First-principles data

compound & space group & theory & electron density of states mass [m_e] & effective density of conduction states at 300 K [per cm³] & distance to the next conduction band [eV] & hole mass [m_e] & hole density of states mass [m_e] & effective density of valence states at 300 K [per cm³] \\
\hline
Rb2CaBe2Se4 & C2/m, no. 12 & r²SCAN+rVV10 & 0.63 & 1.2e+19 & 0.18 & 0.86 & 2.2 & 8.3e+19 \\